LaPd4Au in Cmmm was studied in DFT (PBEsol), where its unit-cell volume equals 221.0 Å³ and its number of formula units Z equals 2.
Within PET-MAD-S 1.6 (machine-learned potential), NbCoP in Pnma is found to have a unit-cell volume of 152.0 Å³ and a number of atoms in the cell of 12.
Within r2SCAN+D3(BJ), 2H-InAs is found to have a unit-cell volume (4 atoms) of 112.4 Å³.
Within r2SCAN meta-GGA, PdIn in R-3m, rhombohedral is found to have a unit-cell volume (hexagonal axes, 6 atoms) of 105.1 Å³.
Within r2SCAN meta-GGA, anti-NiAs-type RhB is found to have a unit-cell volume (4 atoms) of 40.40 Å³ and a volume per atom of 10.10 Å³.
Within DFT-LDA, ε-FeSi is found to have a unit-cell volume (Z = 4) of 83.98 Å³.
Within r2SCAN meta-GGA, YMgPt in P-62m is found to have a unit-cell volume of 191.2 Å³ and a number of atoms in the cell of 9.
Within DFT (PBEsol), Sr₆Te₂S₃Se in C2, monoclinic is found to have a unit-cell volume of 725.0 Å³ and a number of atoms in the cell of 24.
Within HSE06 hybrid DFT, NbRu₂Zn in Fm-3m, cubic is found to have a unit-cell volume (Z = 4) of 230.5 Å³.
CsTlPb in I-42m, tetragonal was studied in r2SCAN meta-GGA, where its unit-cell volume (Z = 8) equals 1033 Å³.
Th₂CdAl₃ in P6/mmm, hexagonal was studied in r2SCAN meta-GGA, where its unit-cell volume (12 atoms) equals 289.8 Å³.
Within r2SCAN meta-GGA, Pt₂CuZn in I4/mmm, tetragonal is found to have a unit-cell volume of 110.3 Å³ and a number of formula units Z of 2.
Within MACE-MPA-0+D3(BJ) (machine-learned potential), Sc₂O₃ in R-3c, rhombohedral is found to have a unit-cell volume (hexagonal axes, 30 atoms) of 351.2 Å³.
CaReF₆ in R-3, rhombohedral was studied in DFT (PBEsol), where its unit-cell volume (hexagonal axes, 24 atoms) equals 434.3 Å³.
BaPt3Al2 in P6/mmm was studied in r2SCAN meta-GGA, where its unit-cell volume (Z = 1) equals 114.1 Å³ and its volume per atom equals 19.02 Å³.
La2C2N4ClF in Pm was studied in DFT (PBEsol), where its unit-cell volume equals 148.8 Å³ and its number of atoms in the cell equals 10.